With r2SCAN + SOC, we obtain for Ba2PaIrS6 (Fm-3m, #225) a valence-band spin-splitting energy of 0.00 meV, an α (VB spin splitting) of 0.00 eV Å, a spin splitting of the conduction band of 0.00 meV and a conduction band spin splitting parameter αc of 0.00 eV Å. With DFT-r2SCAN, we obtain for AcGeSbO6 (P-31c, #163) an absolute value of eQV_zz/h at the oxygen nucleus of 4.55 MHz and a max. NQR freq. (O) of 1.22 MHz.